{"compound": "Pt2Pd3Si4", "space_group": "P3m1, no. 156", "system": "at 10 GPa", "method": "PBEsol", "cell volume per atom [Å^3/atom]": 15.0}
{"compound": "C2H6Zn", "space_group": "P2_1/c, no. 14", "method": "BLYP+D3", "calculated smallest valence-to-conduction band gap at the same k-point [eV]": 4.742}
{"compound": "SrRh5Sb3", "space_group": "Cmcm, no. 63", "method": "r²SCAN", "strontium 4d density of states at the Fermi energy per eV per strontium atom": 0.19, "rhodium 4d density of states at the Fermi energy per eV per rhodium atom": 0.57, "antimony 5s density of states at the Fermi energy per eV per antimony atom": 0.023, "antimony 5p density of states at the Fermi energy per eV per antimony atom": 0.30}
{"compound": "CuRh(SO4)2", "space_group": "C2/m", "method": "r²SCAN", "cell volume per atom [Å^3/atom]": 11.5}
{"compound": "double perovskite Ba2CdWO6", "method": "DD-RSH-CAM", "calculated largest energy gap near the Fermi level [eV]": 5.683, "calculated occupied-unoccupied gap [eV]": 5.683}
{"compound": "Mg-ended potassium magnesium fluoride (001) (cubic perovskite structure)–molybdenum(110) interface", "method": "r²SCAN+rVV10", "remark": "this method failed a lab check: a work of adhesion's change between two substrates", "interfacial cleavage energy [J/m²]": 0.58, "work of adhesion Wad (at most 2γ_metal) [J/m²]": 0.58, "wetting angle θ [deg]": 146}
{"compound": "bulk 2H-molybdenum disulphide", "system": "interstitial Co (Co_i) diffusion, 1+ charge state, unpaired electrons: 2", "method": "CCSD(T) embedded in RPA+", "remark": "The program warned of gap_may_close; The program warned of embedding_open_shell_cut and gap_may_close; this method missed its lab check", "energy barrier for diffusion within the (0 0 1) plane [eV]": 0.56}
{"compound": "D022 niobium trialuminide(001) slab", "space_group": "I4/mmm, no. 139", "method": "r²SCAN+rVV10", "surface energy σ [J/m²]": 2.46}
{"compound": "TlCdF2Br", "space_group": "P4mm, no. 99", "system": "2D sheet, 1L nanosheet", "method": "r²SCAN+rVV10", "cleavage energy Ecl [J/m²]": 1.13}
{"compound": "Sc2Cu3Ga", "space_group": "R-3m, no. 166", "method": "r²SCAN", "3d orbital population per Sc atom (occupied states)": 1.9, "DOS-weighted average of E − EF over occupied Sc 3d states [eV]": -1.85, "3d orbital population per Cu atom (occupied states)": 9.7, "DOS-weighted average of E − EF over occupied Cu 3d states [eV]": -3.36, "4s orbital population per Ga atom (occupied states)": 1.3, "DOS-weighted average of E − EF over occupied Ga 4s states [eV]": -7.12}
{"compound": "MgPd2Pt4", "space_group": "C2/m", "method": "r²SCAN", "magnesium electric field gradient (Vzz) [×10²¹ V/m²]": 0.32, "asymmetry parameter of the electric field gradient at Mg": 0.64, "absolute value of eQV_zz/h at the magnesium nucleus [MHz]": 1.54, "max. NQR freq. (Mg) [MHz]": 0.434, "palladium electric field gradient (Vzz) [×10²¹ V/m²]": 2.60}
{"compound": "YReBeB3", "space_group": "Pbam", "method": "r²SCAN", "cell volume per atom [Å^3/atom]": 10.9}
{"compound": "Cu4SnSiS6", "space_group": "Cm, no. 8", "system": "-3.6% biaxial strain parallel to (001), zero out-of-plane strain", "method": "PBEsol", "E_strain [meV atom⁻¹]": 30.27, "mean in-plane normal stress in the tension-positive convention [GPa]": -7.941}
{"compound": "cerium(IV) molybdate", "space_group": "P-3m1, no. 164", "method": "r²SCAN+rVV10", "calculated monolayer bandgap Eg [eV]": 2.35, "calculated minimum direct band gap of the monolayer [eV]": 2.36}
{"compound": "Sr5CaSe6", "space_group": "C2/m, no. 12", "method": "r²SCAN+rVV10", "calcium electric field gradient (Vzz) [×10²¹ V/m²]": -0.063, "asymmetry parameter of the electric field gradient at Ca": 0.58, "absolute value of eQV_zz/h at the calcium nucleus [MHz]": 0.062, "max. NQR freq. (Ca) [MHz]": 0.013}
{"compound": "SrMgCu10(001) slab", "space_group": "Pmmm, no. 47", "method": "r²SCAN", "surface energy σ [J/m²]": 1.16}
{"compound": "TiCoIrZn", "space_group": "F-43m", "method": "r²SCAN", "DOS(EF) [per eV per atom]": 0.27}
{"compound": "SnWS4", "space_group": "R3m", "method": "optB88-vdW", "heat of formation [eV atom⁻¹]": -0.63}
{"compound": "AcZnIO6", "space_group": "P312", "method": "r²SCAN", "heat of formation [eV atom⁻¹]": -1.70}
{"compound": "La2Pt5B", "space_group": "I4mm", "method": "r²SCAN", "remark": "metallic, and in good metals electrons carry most of the heat", "B/G ratio": 3.97, "longitudinal speed of sound [km/s]": 3.79, "S-wave velocity VS [km/s]": 1.65, "Debye-averaged speed of sound [km/s]": 1.86, "θ_Debye [K]": 205, "κ_min [W/m-K]": 0.54}
{"compound": "NaYI4", "space_group": "P2/m, no. 10", "method": "r²SCAN+rVV10", "⟨q_Bader⟩(Na) [e]": 0.86, "⟨q_Bader⟩(Y) [e]": 1.98, "⟨q_Bader⟩(I) [e]": -0.71}
{"compound": "MnB2O4", "space_group": "C2/c, no. 15", "method": "r²SCAN+U", "density of states effective mass for electrons [mₑ]": 14, "effective DOS Nc (T = 300 K) [cm⁻³]": 1.3e+21, "spacing of the two lowest conduction bands in the spin channel of the CBM [eV]": 0.00, "mh* [mₑ]": 3.9, "valence-band density-of-states effective mass [mₑ]": 3.6, "effective density of states at the valence band edge at 300 K [cm⁻³]": 1.7e+20}
{"compound": "La2Cu2O5", "space_group": "C2/m", "method": "r²SCAN", "density of states effective mass for electrons [mₑ]": 14, "effective DOS Nc (T = 300 K) [cm⁻³]": 1.3e+21, "spacing of the two lowest conduction bands in the spin channel of the CBM [eV]": 0.54, "mh* [mₑ]": 1.2, "valence-band density-of-states effective mass [mₑ]": 6.5, "effective density of states at the valence band edge at 300 K [cm⁻³]": 4.1e+20}
{"compound": "Hf3TiN", "space_group": "Pm-3m", "method": "r²SCAN", "lightness (L*)": 73, "a*": 2, "b*": 3, "colour coordinate C* (CIELAB)": 4}